Formula, Symmetry, Case, Method, Remark, Surface ionization potential (IP) [eV]
tin thiohypodiphosphate, "P2₁/c, no. 14", "(001) surface, outermost layer S, subsurface Sn, from the bulk band edges", DFT-HSE06, -, 6.20
WIn₆O₁₂, "R-3, no. 148", "(11-20) surface, outermost layer In, subsurface O, O, In and O, from the bulk band edges", DFT-r2SCAN, -, 6.14
CeGaSbO6, P312, (2-1-12) surface, DFT-r2SCAN, -, 6.92
CaCu2F9, P321, "(01-11) surface, ending in half a plane of F over F and 3 F, from the bulk band edges", DFT-HSE06, "The work function lies outside the usual range, so it may be wrong; The electron affinity lies outside the usual range, so it may be wrong", 9.35